First-principles data

formula & functional & energy of the FM state above the lowest magnetic order (collinear or noncollinear) [meV per magnetic atom] \\
\hline
braunite (Mn7SiO12) & r2SCAN+U & 0.0 \\